Simulation summary

compound, symmetry, functional, electronic density of states at the Fermi level N(EF) [per eV per atom]
CuGa5, P21/m, r2SCAN meta-GGA, 0.30
Zn4Ga3, Immm, r2SCAN meta-GGA, 0.31
La3Au2Ga9, Immm, r2SCAN meta-GGA, 0.37
Ca2RuZn3, R-3m, r2SCAN meta-GGA, 0.46
ZrTi2Pd9, P4/mmm, r2SCAN meta-GGA, 0.30
La5Cu5O13, P4/m, r2SCAN meta-GGA, 0.11
Ti5TaAl2, Pbam, r2SCAN meta-GGA, 0.76
PdRhIrO6, P-31c, r2SCAN meta-GGA, 0.24
CoIrTe4, P2/m, r2SCAN+rVV10, 0.51
CoCrO4, I41md, r2SCAN+U, 0.22
Ti3Co2Ag, P4/mmm, r2SCAN meta-GGA, 0.63
LiCa2Rh3, R-3m, r2SCAN meta-GGA, 0.61
ScZr2Se, Cmcm, r2SCAN meta-GGA, 0.56
Rb6SnF12, R-3, r2SCAN meta-GGA, 0.76
Sc5NiGa4, P4/mmm, r2SCAN meta-GGA, 0.43
Ti2Pd9Ge, P4/mmm, r2SCAN meta-GGA, 0.17
Rh2ZnSn, P4/mmm, r2SCAN meta-GGA, 0.30
Ba2Sr5, C2/c, r2SCAN meta-GGA, 0.44
VPd3Au2, C2/m, r2SCAN meta-GGA, 0.56
La2Ni3RhAs4, P-4m2, r2SCAN meta-GGA, 0.40
Ca3Au4Zn2In2, P-3m1, r2SCAN meta-GGA, 0.41
Ba6NiAu2, Pnnm, r2SCAN meta-GGA, 0.63
Ti8Pt7Al15, Imm2, r2SCAN meta-GGA, 0.13
Tl3CoBr6, Cmc21, r2SCAN+U+rVV10, 0.59